{"formula": "Sr2Pt2Sn", "sg": "C2/c", "xc": "r2SCAN", "elastic constant (C44) [GPa]": 26.9, "elastic constant (C55) [GPa]": 38.5, "elastic constant (C66) [GPa]": 35.8, "elastic constant (C15) [GPa]": -9.0, "elastic constant (C25) [GPa]": 1.6, "elastic constant (C35) [GPa]": -8.5}
{"formula": "V2Ni2Rh", "sg": "C2/m", "xc": "r2SCAN", "elastic constant (C46) [GPa]": 16.4}
{"formula": "LuY15O24", "sg": "C2", "xc": "r2SCAN", "elastic constant (C11) [GPa]": 243, "elastic constant (C12) [GPa]": 113, "elastic constant (C13) [GPa]": 93.8, "elastic constant (C22) [GPa]": 224, "elastic constant (C23) [GPa]": 113, "elastic constant (C33) [GPa]": 244}
{"formula": "TiPdBi", "sg": "I4/mmm", "xc": "r2SCAN", "elastic constant (C11) [GPa]": 113, "elastic constant (C12) [GPa]": 100, "elastic constant (C13) [GPa]": 58.6, "elastic constant (C33) [GPa]": 144, "elastic constant (C44) [GPa]": 27.8, "elastic constant (C66) [GPa]": 58.4}
{"formula": "ZrGe3", "sg": "Cmcm", "xc": "r2SCAN", "elastic constant (C11) [GPa]": 182, "elastic constant (C12) [GPa]": 54.5, "elastic constant (C13) [GPa]": 80.1, "elastic constant (C22) [GPa]": 208, "elastic constant (C23) [GPa]": 57.8, "elastic constant (C33) [GPa]": 194}
{"formula": "Sr2RhAg", "sg": "Amm2", "xc": "r2SCAN", "elastic constant (C11) [GPa]": 60.1, "elastic constant (C12) [GPa]": 24.3, "elastic constant (C13) [GPa]": 31.7, "elastic constant (C22) [GPa]": 56.8, "elastic constant (C23) [GPa]": 26.7, "elastic constant (C33) [GPa]": 57.0}
{"formula": "Y2AgTe", "sg": "Cmcm", "xc": "r2SCAN+rVV10", "elastic constant (C44) [GPa]": 34.3, "elastic constant (C55) [GPa]": 65.0, "elastic constant (C66) [GPa]": 22.0}
{"formula": "OsC4O4Cl2", "sg": "C2/c", "xc": "r2SCAN+rVV10", "elastic constant (C44) [GPa]": 6.5, "elastic constant (C55) [GPa]": 8.0, "elastic constant (C66) [GPa]": 5.4, "elastic constant (C15) [GPa]": -0.7, "elastic constant (C25) [GPa]": 0.5, "elastic constant (C35) [GPa]": 2.0}